| crystal | space group | method | result |
|---|---|---|---|
| Sn2GaCuBa | I4mm, tetragonal | HSE06 hybrid DFT | unit cell volume (Z = 2) 248.9 Å³ |
| Ga6La | P4/mmm, tetragonal | r2SCAN+SOC | unit cell volume (7 atoms) 142.2 Å³; volume per atom 20.31 Å³ |
| BiNa2Tl | Pmmn, orthorhombic | r2SCAN meta-GGA | unit cell volume 224.6 Å³; number of formula units Z 2 |
| Cd2Ac2AsPO2 | Imma, orthorhombic | DFT (PBEsol) | unit-cell volume (Z = 4) 668.0 Å³ |
| Mn5(HAsO4)2(AsO4)2·10H2O | P-1, triclinic | r2SCAN+U | unit cell volume 556.9 Å³; number of atoms in the cell 57 |
| Ga4As3Sb | P-43m | PET-OMAD-S (machine-learned potential) | cell volume 192.9 Å³; number of formula units Z 1 |
| MnGaB | Pmmm | r2SCAN meta-GGA | unit cell volume 142.0 Å³; number of atoms in the cell 12; volume per atom 11.83 Å³ |
| TiN | - | r2SCAN+rVV10 | conventional cell volume 75.79 Å³; number of formula units Z 4 |